DFT results

Task: estimate the DFT (r2SCAN) result for the (110) face of tetragonal GdMn<sub>4</sub>Al<sub>8</sub> in No. 139 (top layer a half layer of Mn, then 2 Al).
Answer: on-site magnetic moment μ of the outermost Mn atoms 3.80 Bohr magnetons and on-site magnetic moment μ of the outermost Gd atoms 7.25 Bohr magnetons

Q: What does r2SCAN+U give for the (10-2) face of monoclinic SrAg<sub>2</sub>MnV<sub>2</sub>O<sub>8</sub> in No. 15 (top layer O, then O, O and V)?
A: The on-site magnetic moment μ of the outermost Mn atoms is 3.97 Bohr magnetons.

Q: What does DFT (r2SCAN) give for the (100) surface of fcc Fe in Fm-3m (ending in Fe over Fe)?
A: The on-site magnetic moment μ of the outermost Fe atoms is 3.11 Bohr magnetons.

Q: What does DFT (r2SCAN) give for the (010) face of monoclinic Na<sub>2</sub>RuO<sub>3</sub> in No. 15 (top layer a half layer of Na<sub>2</sub>Ru<sub>2</sub>, then 2 O)?
A: The on-site magnetic moment μ of the outermost Ru atoms is 0.50 Bohr magnetons.